DFT results

Task: estimate the r2SCAN+rVV10 result for Mg2Cd2TeSe3 (C2).
Answer: average second-order on-site IFC of Mg atoms 94 N/m, average second-order on-site IFC of Cd atoms 85 N/m, average second-order on-site IFC of Te atoms 111 N/m and average second-order on-site IFC of Se atoms 111 N/m

Q: What does DFT-r2SCAN give for Cu2CdSiTe2S2 (C2)?
A: The tellurium 5s band centre (filled states only, valence band top at zero) is -11.62 eV, the occupation n_5p per Te atom is 4.6, the tellurium 5p band centre (filled states only, valence band top at zero) is -3.09 eV, the occupation n_3p per S atom is 4.8 and the sulfur 3p band centre (filled states only, valence band top at zero) is -4.38 eV.

Task: estimate the DFT-r2SCAN result for BaZnGeSe4 (Ama2).
Answer: cell volume per atom 29.4 Å³/atom

Task: estimate the DFT-HSE06 result for Ag2CO3 (P21/m) (-1.5% uniaxial strain parallel to [100]).
Answer: calculated lowest direct bandgap 2.682 eV

Q: What does DFT-r2SCAN give for ordered Hf0.75Zr0.25O2 (P1) (remark: doubtful)?
A: The hole effective mass mh* harmonically averaged over directions is 2.697 mₑ.

Q: What does r2SCAN+SOC give for C14H16ClNO2 (P21)?
A: The r2SCAN band gap with spin-orbit coupling is 4.48 eV.

Task: estimate the DFT-r2SCAN result for Sc2PdGa8 (P4/mmm).
Answer: abs. cross section per particle volume (small sphere in water, 400–700 nm) 11 μm²/μm³ and abs. cross section per particle volume (small sphere in water, 700–1350 nm) 4.0 μm²/μm³

Task: estimate the SG4 result for BaIn4As2 (C2/m).
Answer: calculated band-gap energy 0.00 eV

Task: estimate the r2SCAN+SOC result for Fe2CoPdPt4 (P4mm).
Answer: MCA constant 5.72 MJ/m³, anisotropy field 14 T, magnetic hardness parameter √(K/(μ₀M_s²)) 2.54, upper limit of the energy product 222 kJ/m³ and spin magnetization 1.06 T

Task: estimate the DFT-r2SCAN result for La2Fe2C3 (C2/m).
Answer: 44 component of the elastic stiffness tensor in Voigt notation 27.9 GPa, 55 component of the elastic stiffness tensor in Voigt notation 51.7 GPa, 66 component of the elastic stiffness tensor in Voigt notation 79.4 GPa, 15 component of the elastic stiffness tensor in Voigt notation -3.6 GPa, 25 component of the elastic stiffness tensor in Voigt notation 12.2 GPa and 35 component of the elastic stiffness tensor in Voigt notation 19.8 GPa

Task: estimate the DFT-r2SCAN result for Y2ScAl2 (P4/mbm).
Answer: maximum ρλ over the transport axes 33.2 ×10⁻¹⁶ Ω m²

Q: What does r2SCAN+rVV10 give for K2CuNbS4 (Fddd)?
A: The phonon cutoff frequency is 465 cm⁻¹, the highest LO phonon frequency at Γ is 463 cm⁻¹, the DOS-weighted average phonon frequency ωav is 185 cm⁻¹, the Debye temperature ΘD based on the mean phonon frequency ⟨ω⟩ is 355 K, the largest frequency gap in the phonon band structure is 147 cm⁻¹ and the vibrational zero-point energy is 34.5 meV/atom.

Task: estimate the WC result for TaZnGa2 (P4/mmm) (remark: doubtful: it includes the strain energy of another functional's geometry).
Answer: ΔHf -0.10 eV/atom

Task: estimate the DFT-r2SCAN result for Cu6OF11 (P1).
Answer: shear modulus μ 32.0 GPa, Young modulus 86.6 GPa, Poisson's ratio ν 0.36, mass density 5.02 g/cm³, K 96.4 GPa and elastic anisotropy (universal index) 2.5

Task: estimate the r2SCAN+rVV10 result for AuGaSe2 (P42/m) (at 300 kelvin).
Answer: force from third-order IFCs as % of that from second-order IFCs at classical thermal displacements 21, percentage contribution of four-phonon processes to the scattering of heat-carrying phonons 12 and percentage of κ_lat carried by phonon coherences 3

Task: estimate the r2SCAN+rVV10 result for Mn2CrSe6 (C2/m) (at 600 kelvin).
Answer: median group speed of heat-carrying modes in the direction of poorest heat conduction 1.3 km/s and median heat-carrier lifetime in the least thermally conductive direction 17 ps